Cu2ZnSiS4 (space group #7), Li dopant on a Zn site, in the growth environment that most promotes this defect / r²SCAN with HSE06 band edges / ΔEf(q = 0) with the Fermi energy at the VBM: 0.97 eV / ΔEf(q = -1) with the Fermi energy at the VBM: 1.15 eV
CdSbS2Br (space group #12) / HSE06+D3 / calculated E_gap: 2.4 eV
Ti7As2S2 (space group Imm2) / r²SCAN (remark: metallic, and in good metals electrons carry most of the heat) / bulk modulus divided by modulus of rigidity: 1.91 / speed of sound (longitudinal): 6.85 km/s / transverse acoustic velocity: 3.81 km/s / average acoustic velocity: 4.24 km/s / Debye temperature: 508 K / minimum lattice contribution to the thermal conductivity: 1.3 W/m-K
Tl2SrCaBr6 (space group #146) / r²SCAN+rVV10 / hull distance: 52 meV atom⁻¹ / cohesive energy: 3.54 eV per atom / D_calc: 4.69 g cm⁻³ / ΔEf with SOC: -1.727 eV per atom
NiIrO4 (space group #109) / r²SCAN+U / unscreened intraband plasma energy: 1.98 eV / minimum unscreened plasma energy over polarizations: 1.50 eV / lowest plasmon energy: 9.59 eV / Q_LSP (−ε′/ε″) at 633 nm: 0.03 / αs (opaque sample): 51 % / luminous transmittance of a 10 nm thick film: 46 %
Sc2Si4O11 (space group P-1) / HSE / calculated E_gap: 6.6 eV
RaSrSe2 (space group #166) / PET-MAD-S 1.6 (machine-learned potential) / lowest zone-centre optic mode frequency (negative when imaginary): 70.72 cm-1
C14H12N2O3 (space group #9) / r²SCAN+rVV10 / effective electron mass along c*: 1.0 m_e / a-axis electron effective mass: 16 m_e
LaRh2ZnSi (space group #129) / r²SCAN / Zn 3d orbital occupancy per atom: 10 / band center ε_3d − EF of occupied Zn states: -7.40 eV / Si 3p orbital occupancy per atom: 2.7 / band center ε_3p − EF of occupied Si states: -3.74 eV
BiMgF6 (space group #148) / r²SCAN / bulk modulus divided by modulus of rigidity: 0.94 / speed of sound (longitudinal): 3.25 km/s / transverse acoustic velocity: 2.16 km/s / average acoustic velocity: 2.36 km/s / Debye temperature: 290 K / minimum lattice contribution to the thermal conductivity: 0.72 W/m-K
cubic Laves phase TaCr2, at 600 kelvin / r²SCAN / median MFP of heat-carrying phonons: 58 nm / median velocity of the phonons responsible for heat conduction: 2.6 km/s / median lifetime of the phonons responsible for heat conduction: 20 ps
Sr2MnMoO6 (space group #1) / r²SCAN+U / B0: 135 GPa